DFT results

* U2Co2In (P4/mbm): r²SCAN E_above_hull 97 meV atom⁻¹, cohesion energy 4.63 eV/atom, D(E_F) 1.20 per eV per atom, bare electronic specific heat coefficient γ 14.15 mJ/(mol K²), crystal density 12.56 g/cm3, ΔH_f (incl. SOC) -0.127 eV/atom
* Sr3La3YTe8 (R-3m): r2SCAN+rVV10 E_above_hull 35 meV atom⁻¹, cohesion energy 4.73 eV/atom, D(E_F) 0.35 per eV per atom, bare electronic specific heat coefficient γ 12.4 mJ/(mol K²), crystal density 5.39 g/cm3, ΔH_f (incl. SOC) -1.864 eV/atom
* Ni5Cu4 (I4/mmm): r²SCAN E_above_hull 58 meV atom⁻¹, cohesion energy 4.26 eV/atom, D(E_F) 0.95 per eV per atom, bare electronic specific heat coefficient γ 20.25 mJ/(mol K²), crystal density 9.30 g/cm3
* Ca2Rh4PtB4 (Fmmm): r²SCAN E_above_hull 0.0 meV atom⁻¹, cohesion energy 5.85 eV/atom, D(E_F) 0.10 per eV per atom, bare electronic specific heat coefficient γ 2.5 mJ/(mol K²), crystal density 8.02 g/cm3, ΔH_f (incl. SOC) -0.724 eV/atom